| compound | symmetry | theory | result |
|---|---|---|---|
| tetragonal Cs₃Re₂NCl₁₀ | #139 | r²SCAN+rVV10 | dNN(Re–N) 1.80 Å; dNN(Re–Cl) 2.36 Å; dNN(Cs–Cl) 3.45 Å |
| Sc4GaSnO | Cmcm | r2SCAN | dNN(Sc–O) 2.12 Å; dNN(Sc–Ga) 2.88 Å; dNN(Sc–Sn) 2.94 Å |